PbCl3F4 (space group P-1) | r2SCAN+rVV10 | energy above hull: 52 meV/atom | cohesive energy: 2.66 eV/atom | states at Fermi level: 0.19 per eV per atom | unenhanced Sommerfeld coefficient: 3.60 mJ/(mol K²) | density: 4.06 g/cm³ | formation energy with spin-orbit coupling: -1.305 eV/atom
Tl3Pu2Br8 (space group C2/m) | r2SCAN+rVV10 | energy above hull: 100 meV/atom | cohesive energy: 3.44 eV/atom | states at Fermi level: 0.39 per eV per atom | unenhanced Sommerfeld coefficient: 12.0 mJ/(mol K²) | density: 6.16 g/cm³ | formation energy with spin-orbit coupling: -1.343 eV/atom
Be5Sc (space group P6/mmm) | GGA-PBEsol | lowest optical phonon at the zone centre (negative if imaginary): 261.5 cm⁻¹ | mean linear thermal expansion coefficient at 300 K: 9.928 10⁻⁶/K | thermal expansion coefficient across the c axis at 300 K: 10.48 10⁻⁶/K | thermal expansion coefficient along the c axis at 300 K: 8.833 10⁻⁶/K | mean Grüneisen parameter at 300 K: 1.172 | heat capacity at constant pressure at 300 K: 105.78 J/(mol K)
Ni-Si metallic glass (30 at.% Si, balance Ni) | r²SCAN (remark: a learned potential made the glass) | states at Fermi level: 0.56 per eV per atom | bare Sommerfeld coefficient: 1.6 ×10⁻⁴ k_B/K per atom
GaPSe4 (space group I-4) | r2SCAN+rVV10 | isochoric heat capacity (50 K): 52.8 J/(mol K) | isochoric heat capacity (100 K): 91.8 J/(mol K) | isochoric heat capacity (200 K): 125.4 J/(mol K) | isochoric heat capacity (298 K): 136.8 J/(mol K) | isochoric heat capacity (600 K): 146.4 J/(mol K) | isochoric heat capacity (1000 K): 148.2 J/(mol K)
Fe0.69B0.18Nb0.07Ge0.06 metallic glass | r²SCAN (remark: a learned potential made the glass) | vibrational entropy at 300 K: 3.13 k_B per atom | zero-point energy: 46.5 meV/atom
a-Al0.72Si0.28O1.64 | r2SCAN+rVV10 (remark: a learned potential made the glass) | vibrational entropy at 300 K: 1.60 k_B per atom | zero-point energy: 95.3 meV/atom
MgFeO3 (space group R-3) | r2SCAN+U | isochoric heat capacity (50 K): 5.5 J/(mol K) | isochoric heat capacity (100 K): 27.0 J/(mol K) | isochoric heat capacity (200 K): 70.5 J/(mol K) | isochoric heat capacity (298 K): 93.5 J/(mol K) | isochoric heat capacity (600 K): 115.5 J/(mol K) | isochoric heat capacity (1000 K): 121.0 J/(mol K)
Rh3ReAs4 (space group Pm) | PBEsol+DMFT | electronic heat capacity coefficient γ: 9.696 mJ/(mol K²)
SrRhIrGa2 (space group P4/nmm) | r²SCAN | energy above hull: 29 meV/atom | cohesive energy: 4.70 eV/atom | states at Fermi level: 0.37 per eV per atom | unenhanced Sommerfeld coefficient: 4.35 mJ/(mol K²) | density: 9.13 g/cm³ | formation energy with spin-orbit coupling: -0.678 eV/atom
La3MnAl3Ge2 (space group P-62m) | r²SCAN | energy above hull: 35 meV/atom | cohesive energy: 4.39 eV/atom | states at Fermi level: 0.43 per eV per atom | unenhanced Sommerfeld coefficient: 9.18 mJ/(mol K²) | density: 5.65 g/cm³
Hf2Ir2CoNiAl2 (space group P-4m2) | PBEsol+DMFT | electronic heat capacity coefficient γ: 21.280 mJ/(mol K²)